Calculated properties

r2SCAN predicts that LuPdGe (P-62m) has a unit cell volume (Z = 3) of 166.8 Å³ and a volume per atom of 18.53 Å³.